Calculated properties

## Fe3AlGe (R-3m)
r2SCAN results
distance to the convex hull: 86 meV per atom
cohesive energy E<sub>c</sub>: 4.36 eV/atom
electronic DOS g(E<sub>F</sub>): 0.30 per eV per atom
Sommerfeld parameter γ from the bare DOS at E<sub>F</sub>: 3.50 mJ/(mol K²)
crystallographic density D<sub>x</sub>: 6.48 g/cm³

## Sr<sub>2</sub>MgRuO<sub>6</sub> (R-3, No. 148)
r2SCAN results
distance to the convex hull: 0.0 meV per atom
cohesive energy E<sub>c</sub>: 5.24 eV/atom
electronic DOS g(E<sub>F</sub>): 0.37 per eV per atom
Sommerfeld parameter γ from the bare DOS at E<sub>F</sub>: 8.7 mJ/(mol K²)
crystallographic density D<sub>x</sub>: 5.44 g/cm³

## Zr3Co8Al (P3m1)
r2SCAN results
distance to the convex hull: 76 meV per atom
cohesive energy E<sub>c</sub>: 5.11 eV/atom
electronic DOS g(E<sub>F</sub>): 0.78 per eV per atom
Sommerfeld parameter γ from the bare DOS at E<sub>F</sub>: 22.0 mJ/(mol K²)
crystallographic density D<sub>x</sub>: 7.89 g/cm³

## Ba2PdSn3 (Fmmm)
r2SCAN results
distance to the convex hull: 24 meV per atom
cohesive energy E<sub>c</sub>: 3.75 eV/atom
electronic DOS g(E<sub>F</sub>): 0.54 per eV per atom
Sommerfeld parameter γ from the bare DOS at E<sub>F</sub>: 7.62 mJ/(mol K²)
crystallographic density D<sub>x</sub>: 6.15 g/cm³
heat of formation with spin-orbit effects included: -0.758 eV/atom

## AuCu3-type USn<sub>3</sub>
r2SCAN results
distance to the convex hull: 0.0 meV per atom
cohesive energy E<sub>c</sub>: 4.06 eV/atom
electronic DOS g(E<sub>F</sub>): 0.75 per eV per atom
Sommerfeld parameter γ from the bare DOS at E<sub>F</sub>: 7.04 mJ/(mol K²)
crystallographic density D<sub>x</sub>: 9.67 g/cm³
heat of formation with spin-orbit effects included: -0.247 eV/atom
experimental value: Sommerfeld coefficient = 168.8 mJ/(mol K²), density = 9.95 g/cm³ (L12), formation enthalpy = -96.6 kJ/mol (298 K)

## Zr<sub>2</sub>TaTe<sub>6</sub> (C2/m, No. 12)
r2SCAN+rVV10 results
distance to the convex hull: 29 meV per atom
cohesive energy E<sub>c</sub>: 4.74 eV/atom
electronic DOS g(E<sub>F</sub>): 0.40 per eV per atom
Sommerfeld parameter γ from the bare DOS at E<sub>F</sub>: 8.37 mJ/(mol K²)
crystallographic density D<sub>x</sub>: 7.05 g/cm³
heat of formation with spin-orbit effects included: -0.815 eV/atom

## BiScS<sub>2</sub> (P2/c, No. 13)
r2SCAN+rVV10 results
distance to the convex hull: 41 meV per atom
cohesive energy E<sub>c</sub>: 4.67 eV/atom
electronic DOS g(E<sub>F</sub>): 0.13 per eV per atom
Sommerfeld parameter γ from the bare DOS at E<sub>F</sub>: 1.20 mJ/(mol K²)
crystallographic density D<sub>x</sub>: 5.41 g/cm³
heat of formation with spin-orbit effects included: -1.420 eV/atom

## ScAu2Ga (P63/mmc)
r2SCAN results
distance to the convex hull: 37 meV per atom
cohesive energy E<sub>c</sub>: 4.09 eV/atom
electronic DOS g(E<sub>F</sub>): 0.52 per eV per atom
Sommerfeld parameter γ from the bare DOS at E<sub>F</sub>: 4.92 mJ/(mol K²)
crystallographic density D<sub>x</sub>: 11.46 g/cm³
heat of formation with spin-orbit effects included: -0.687 eV/atom

## BaPt<sub>2</sub>O<sub>6</sub> (P-31m, No. 162)
r2SCAN results
distance to the convex hull: 45 meV per atom
cohesive energy E<sub>c</sub>: 4.53 eV/atom
electronic DOS g(E<sub>F</sub>): 0.08 per eV per atom
Sommerfeld parameter γ from the bare DOS at E<sub>F</sub>: 1.62 mJ/(mol K²)
crystallographic density D<sub>x</sub>: 7.50 g/cm³
heat of formation with spin-orbit effects included: -1.182 eV/atom

## MoMnIrGe (F-43m, No. 216)
r2SCAN results
distance to the convex hull: 97 meV per atom
cohesive energy E<sub>c</sub>: 5.21 eV/atom
electronic DOS g(E<sub>F</sub>): 0.32 per eV per atom
Sommerfeld parameter γ from the bare DOS at E<sub>F</sub>: 3.04 mJ/(mol K²)
crystallographic density D<sub>x</sub>: 12.29 g/cm³
heat of formation with spin-orbit effects included: -0.235 eV/atom

## Pd<sub>2</sub>PtAu (P4/mmm, No. 123)
r2SCAN results
distance to the convex hull: 24 meV per atom
cohesive energy E<sub>c</sub>: 4.38 eV/atom
electronic DOS g(E<sub>F</sub>): 0.97 per eV per atom
Sommerfeld parameter γ from the bare DOS at E<sub>F</sub>: 9.16 mJ/(mol K²)
crystallographic density D<sub>x</sub>: 16.06 g/cm³
heat of formation with spin-orbit effects included: -0.063 eV/atom

## Y<sub>6</sub>CuZn<sub>5</sub> (Cmmm, No. 65)
r2SCAN results
distance to the convex hull: 8 meV per atom
cohesive energy E<sub>c</sub>: 3.35 eV/atom
electronic DOS g(E<sub>F</sub>): 0.84 per eV per atom
Sommerfeld parameter γ from the bare DOS at E<sub>F</sub>: 23.6 mJ/(mol K²)
crystallographic density D<sub>x</sub>: 5.72 g/cm³